Calculations on wurtzite LiCl with PET-OMat-S (machine-learned potential) yield a unit cell volume of 83.54 Å³, a number of formula units Z of 2 and a volume per atom of 20.89 Å³.

Calculations on CaCuIn2 in Cmcm with MACE-MPA-0 (machine-learned potential) yield a unit-cell volume of 363.4 Å³, a number of formula units Z of 4 and a volume per atom of 22.71 Å³.

Calculations on Br3 Mn1 in R-3c, no. 167 with r2SCAN+U+rVV10 yield a unit cell volume (hexagonal axes, Z = 6) of 626.6 Å³ and a volume per atom of 26.11 Å³.

With GGA-PBEsol, we obtain for Ga1 Ta3 Zn1 in Cmmm, no. 65 a volume of the unit cell (20 atoms) of 322.0 Å³.

With r2SCAN meta-GGA, we obtain for Ge1 Li2 Pb1 S4 in I-42m, no. 121 a volume of the conventional unit cell of 334.9 Å³, a number of formula units Z of 2 and a volume per atom of 20.93 Å³.

Calculations on Ca2TaVO6 in P21/m with r2SCAN+U yield a unit cell volume of 233.8 Å³, a number of atoms in the cell of 20 and a volume per atom of 11.69 Å³.

Calculations on As3 N1 Sn2 Zn2 in P1, no. 1 with GGA-PBEsol yield a conventional cell volume (Z = 1) of 171.8 Å³ and a volume per atom of 21.47 Å³.

Calculations on F6 K1 Li1 Ti1 in P312, no. 149 with r2SCAN meta-GGA yield a volume of the conventional unit cell of 132.8 Å³ and a number of atoms in the cell of 9.

Calculations on Cl4 Hg1 Pb2 in C2/m, no. 12 with r2SCAN meta-GGA yield a cell volume of 508.6 Å³ and a number of formula units Z of 2.

Calculations on Al3 B3 Ga2 P8 in P-6m2, no. 187 with rev-vdW-DF2 yield a unit cell volume of 272.9 Å³ and a number of atoms in the cell of 16.

Calculations on Al2 K2 O6 Zr1 in R-3m, no. 166 with MACE-MPA-0 (machine-learned potential) yield a unit-cell volume (hexagonal axes) of 540.3 Å³ and a number of formula units Z of 3.

With GGA-PBEsol, we obtain for beta′-TiNi<sub>2</sub>Al a cell volume (16 atoms) of 197.9 Å³ and a volume per atom of 12.37 Å³.

With r2SCAN+rVV10, we obtain for O1-NiO<sub>2</sub> a volume of the unit cell of 28.83 Å³ and a number of formula units Z of 1.

With r2SCAN+U, we obtain for PbMnCr2O8 in C2/m a volume of the unit cell of 353.5 Å³, a number of formula units Z of 2 and a volume per atom of 14.73 Å³.

Calculations on C1 Hf2 N2 Zr1 in P3m1, no. 156 with GGA-PBE yield a unit cell volume of 72.94 Å³, a number of atoms in the cell of 6 and a volume per atom of 12.16 Å³.

With r2SCAN meta-GGA, we obtain for O3 Se1 Zn1 in Pnma, no. 62 a unit cell volume (20 atoms) of 229.2 Å³.

With r2SCAN+U, we obtain for Mo1 O6 Pb2 Ta1 in C2/m, no. 12 a cell volume of 267.8 Å³, a number of formula units Z of 2 and a volume per atom of 13.39 Å³.

With r2SCAN meta-GGA, we obtain for Ca2Mn3O8 in R-3m a cell volume V (hexagonal axes) of 450.8 Å³ and a number of atoms in the cell of 39.

With r2SCAN meta-GGA, we obtain for NaAu3Sn2 in C2/c a volume of the unit cell (24 atoms) of 644.4 Å³ and a volume per atom of 26.85 Å³.

Calculations on SrGa2I4 in I4/mmm with r2SCAN+rVV10 yield a volume of the conventional unit cell (Z = 2) of 551.7 Å³ and a volume per atom of 39.41 Å³.

With r2SCAN+U, we obtain for Yb2V2O7 in Fd-3m a unit cell volume (Z = 8) of 976.8 Å³ and a volume per atom of 11.10 Å³.

Calculations on Co1 Fe1 Mo1 Si1 in F-43m, no. 216 with BEEF-vdW yield a volume of the unit cell (16 atoms) of 195.9 Å³ and a volume per atom of 12.24 Å³.

Calculations on Cd3 Hg1 Se2 Te2 in Pmm2, no. 25 with PBE+D3 yield a cell volume (8 atoms) of 258.6 Å³.

Calculations on post-aragonite BaCO<sub>3</sub> with r2SCAN meta-GGA yield a cell volume V of 133.0 Å³ and a number of formula units Z of 2.